r²SCAN gives SrCu2F6 (space group P21/c) a volume of the unit cell of 482.0 Å³ and a number of formula units Z of 4.
PBE predicts that La3InC (space group Pm-3m) has a volume of the unit cell of 144.2 Å³ and a number of formula units Z of 1.
r2SCAN+rVV10 gives CrMoS4 (space group P-6m2) a volume of the unit cell (Z = 1) of 106.0 Å³.
r²SCAN gives Ru5Ir6Co (space group Immm) a volume of the unit cell (24 atoms) of 328.5 Å³ and a volume per atom of 13.69 Å³.
PET-OMat-S (machine-learned potential) gives Ga3AlP3Sb (space group Pmm2) a volume of the unit cell of 182.8 Å³, a number of atoms in the cell of 8 and a volume per atom of 22.85 Å³.
r²SCAN predicts that CrRh4NiAl2 (space group P4/mmm) (remark: doubtful) has a volume of the unit cell (8 atoms) of 105.6 Å³ and a volume per atom of 13.20 Å³.
r2SCAN+rVV10 predicts that emplectite BiCuS2 has a volume of the unit cell (Z = 4) of 345.3 Å³.
PET-MAD-S 1.6 (machine-learned potential) gives GaAlN2 (space group P4/mmm) a volume of the unit cell of 35.25 Å³, a number of formula units Z of 1 and a volume per atom of 8.813 Å³.
PBEsol gives WC-type MoN a volume of the unit cell (2 atoms) of 19.77 Å³.
r²SCAN predicts that Na5Li4Ca3O4 (space group P-3m1) has a volume of the unit cell of 307.8 Å³, a number of formula units Z of 1 and a volume per atom of 19.24 Å³.
r²SCAN predicts that HfZrTiIr (space group Imm2) has a volume of the unit cell of 147.4 Å³ and a number of atoms in the cell of 8.
r2SCAN+rVV10 gives InAsSe (space group P-1) a volume of the unit cell of 658.6 Å³, a number of formula units Z of 8 and a volume per atom of 27.44 Å³.
r2SCAN+U+rVV10 gives VReOF5·4H2O (space group P21) a volume of the unit cell of 358.0 Å³, a number of atoms in the cell of 40 and a volume per atom of 8.950 Å³.
r²SCAN gives HfTi2TaSi8 (space group Pm) a volume of the unit cell of 178.3 Å³ and a number of formula units Z of 1.
PBEsol gives Al4As3Sb (space group Cm) a volume of the unit cell of 390.9 Å³ and a number of formula units Z of 2.
r2SCAN+rVV10 gives CoAsO4 (space group C2/m) a volume of the unit cell of 122.4 Å³ and a number of formula units Z of 2.
r²SCAN predicts that AlHfF7 (space group P21) has a volume of the unit cell (Z = 2) of 208.6 Å³.
vdW-DF-C09 predicts that MgCd4STe4 (space group I-4m2) has a volume of the unit cell (20 atoms) of 646.0 Å³.
rigid-ion Morse (force field) gives SnSi3O8 (space group P-4m2) a volume of the unit cell of 235.2 Å³ and a number of formula units Z of 1.
PBEsol gives Fe2Pt6CuAg (space group Cm) a volume of the unit cell (20 atoms) of 285.4 Å³.
r²SCAN gives fluorite-type PtSn2 (space group Fm-3m) a volume of the unit cell of 272.0 Å³ and a number of atoms in the cell of 12.
r²SCAN predicts that Gd2HfO5 (space group Cmcm) has a volume of the unit cell of 512.6 Å³ and a number of atoms in the cell of 32.
PBEsol predicts that PdSeS (space group Pca21) has a volume of the unit cell of 238.1 Å³, a number of formula units Z of 4 and a volume per atom of 19.84 Å³.
LDA gives Ba2CuO4 (space group I4/mmm) a volume of the unit cell of 195.5 Å³ and a number of atoms in the cell of 14.